[r²SCAN + SOC] cubic Mn3Ni2Si (Fd-3m): Ni orbital magnetic moment (spin quantization axis along a) = 0.011 Bohr magnetons, Ni orbital magnetic moment (spin quantization axis along b) = 0.008 Bohr magnetons
[r²SCAN + SOC] tetragonal FeNiPtV (I-4m2): m_orb(V) for M ∥ c = -0.003 Bohr magnetons, m_orb(Pt) for M ∥ c = 0.063 Bohr magnetons
[r²SCAN + SOC] cubic Fe2TiV (Fm-3m): Ti orbital magnetic moment (spin quantization axis along a) = -0.019 Bohr magnetons, V orbital magnetic moment (spin quantization axis along a) = -0.028 Bohr magnetons, Fe orbital magnetic moment (spin quantization axis along a) = 0.037 Bohr magnetons
[r²SCAN + SOC] tetragonal Co2PtTi2 (P4/mbm): Co orbital magnetic moment (spin quantization axis along a) = 0.035 Bohr magnetons
[r²SCAN + SOC] hexagonal Al3CoGe2Ti3 (P-62m): m_orb(Ti) for M ∥ c = -0.005 Bohr magnetons, Ti orbital magnetic moment (spin quantization axis along a) = -0.004 Bohr magnetons, Co orbital magnetic moment (spin quantization axis along a) = 0.032 Bohr magnetons
[r²SCAN + SOC] C11H8FeN4O7 (P-1): orbital magnetic moment of iron with spins along [1 −0.91 −0.99] = 0.041 Bohr magnetons, orbital magnetic moment of iron with spins along [1 0.87 −0.04] = 0.034 Bohr magnetons
[r²SCAN + SOC] NbCo (Cmcm): Nb orbital magnetic moment (spin quantization axis along a) = -0.001 Bohr magnetons, m_orb(Co) for M ∥ c = 0.039 Bohr magnetons
[r²SCAN + SOC] orthorhombic BaLiMnO3 (Cmcm): Mn orbital magnetic moment (spin quantization axis along b) = -0.021 Bohr magnetons